Calculated properties

* La9 Sc1 Sn2 in P4/mmm: DFT (r2SCAN) formation energy -0.34 eV atom⁻¹
* CuSnO(AsO4) in C2/c: DFT (r2SCAN) maximum ρλ over the transport axes 491 ×10⁻¹⁶ Ω m²
* C4H6AuClN2 in P-1: r2SCAN+rVV10 shifted to the HSE06 gap 589 nm refractive index for polarization 55° off the c-axis 1.79, index of refraction at 32° to the b-axis for a wavelength of 589 nm 1.91, index of refraction at 589 nm along a principal axis tilted 18° from a 1.92
* Ag1 Pd5 in Cmmm: DFT (r2SCAN) T_C 82 K, molecular-field ordering temperature 115 K, asymptotic Curie temperature 115 K, magnon bandwidth W 452 meV
* Bi1 Fe3 Y3 in P6_3/m: DFT (r2SCAN) DOS(E_F) 0.63 per eV per atom
* Al1 Ba1 Rh1 in Pnma: DFT (r2SCAN) K_0 31 GPa
* Ga2 La3 Pd4 in C2/m: DFT (r2SCAN) (remark: metallic, and in good metals electrons carry most of the heat) Pugh's ductility index (B/G) 6.02, speed of longitudinal sound waves 3.51 km s⁻¹, shear wave velocity 1.29 km s⁻¹, mean acoustic wave velocity 1.47 km s⁻¹, Debye characteristic temperature 156 K, glass limit of κ_lat 0.43 W/m·K
* Fe3 Zn1 in Cmmm: DFT (r2SCAN) K_0 154 GPa
* MoPd3 in I4/mmm: hybrid DFT (HSE06) volume 14.6 A^3/atom
* Ce1 Hg1 La1 O2 in I4mm: DFT (r2SCAN) formation energy -2.65 eV atom⁻¹
* CaC2-type CeC2 (110), 7.9 Å thick layer: DFT (PBEsol) (remark: doubtful: the average over energy may be far from the value at the Fermi level itself, and can even change the other way) N(E) within ~0.2 eV of E_F 1.761 states/eV per atom
* Cl3 Cs4 I1 in Cmmm: r2SCAN+rVV10 energy above hull (E_hull) 58 meV atom⁻¹, E_coh per atom 3.21 eV atom⁻¹, mass per unit volume 3.52 g/cc, energy of formation including the spin-orbit interaction -2.145 eV atom⁻¹
* BaMgS2 in Pnma: HISS+SOC computed minimum direct energy gap 3.768 eV, direction-averaged hole mass m_h (harmonic mean) 0.743 m_0
* Cu1 Na1 S2 Sr1 in P2/c: DFT (r2SCAN) shortest Cu–S distance 2.13 Å, shortest Na–S distance 2.81 Å, shortest Sr–S distance 3.01 Å
* Ac2 Cs3 S6 Y1 in C2/m: r2SCAN+rVV10 energy above hull (E_hull) 16 meV atom⁻¹, E_coh per atom 4.91 eV atom⁻¹, mass per unit volume 4.82 g/cc, energy of formation including the spin-orbit interaction -2.172 eV atom⁻¹
* C4 O4 Ru1 in Ibam, conduction-band electrons: HSE06 + spin-orbit coupling maximum PF/τ at 300 K 36 ×10¹⁰ W/(m K² s), maximum PF/τ at 600 K 55 ×10¹⁰ W/(m K² s), maximum PF/τ at 900 K 62 ×10¹⁰ W/(m K² s)